crystal  symmetry  system  method  remark  result
Hf3SnO8  P2  Cl on O's site, site 2e at 0.23 0.92 0.33, in the growth that favours it most  r²SCAN with HSE06 band edges  further charges may be stable  formation energy with Fermi level in mid gap 1.67 eV
monoclinic Rb2Pa2NpSe6  C2/m  237Np Mössbauer spectroscopy  r²SCAN+rVV10  -  isomer shift against NpAl2 (Np) 23 mm/s
K2AgTaS4  Fddd  (011) surface, ending in K over S, from the bulk band edges  HSE06  -  surface electron affinity 1.5 eV
MgGaScSe2STe  P1  -  PBEsol  -  mean electron mass 0.58 m_e
monoclinic ZnSnSbAs  Cc  Al substituting for Zn  r²SCAN+rVV10 with HSE06 band edges  -  transition level above valence band (+1/0) 0.51 eV; transition level below conduction band (+1/0) 0.00 eV
orthorhombic Cs2SnSb2  Ibam  -  r²SCAN+rVV10  -  mean Bader basin volume (Cs) 44.3 Å³; mean Bader basin volume (Sn) 27.2 Å³; mean Bader basin volume (Sb) 56.4 Å³
MgZnS2  P3m1  -  r²SCAN  -  field gradient Vzz (Mg) 0.176 ×10²¹ V/m²; field gradient's asymmetry (Mg) 0.00; quadrupole coupling size (Mg) 0.845 MHz; highest NQR line (Mg) 0.254 MHz; field gradient Vzz (Zn) -0.51 ×10²¹ V/m²; field gradient's asymmetry (Zn) 0.00
L11 NiCu  R-3m  -  r²SCAN  -  mean field temperature 201 K; Curie Weiss temperature 160 K; magnon bandwidth 419 meV
Y2RuRhAl  Imm2  -  r²SCAN  -  elastic constant (C44) 18.7 GPa; elastic constant (C55) 46.1 GPa; elastic constant (C66) 41.0 GPa
(SF3)(BF4)  R3  -  HSE06  -  calculated band gap 7.5 eV
interface between amorphous MgxCa1−xO (x = 0.9) and 4H-SiC  -  -  r²SCAN  a learned potential made the glass  insulator density 2.882 g/cm³; insulator's optical permittivity 2.936
monoclinic K2US3  C2/m  -  r²SCAN+rVV10  -  elastic constant (C11) 78.6 GPa; elastic constant (C12) 26.7 GPa; elastic constant (C13) 22.1 GPa; elastic constant (C22) 78.3 GPa; elastic constant (C23) 21.8 GPa; elastic constant (C33) 60.5 GPa